At the r2SCAN meta-GGA level, HfGeO4 (space group I41/a) (at 300 K) shows an upper cut-off frequency enclosing 50% of the integrated spectral thermal conductivity κ(ω) of 73 cm-1 and an upper cut-off frequency enclosing 90% of the integrated spectral thermal conductivity κ(ω) of 270 cm-1.
According to r²SCAN+rVV10, Tl2BaCeSe4 (space group P2/m) has an electron effective mass along the b axis of 5.1 m_0 and an electron effective mass along [101] of 18 m_0.